LiLaTi2O6 (Pmmm) (element: Li) was studied in r2SCAN, where its average Li intercalation voltage equals 0.98 V.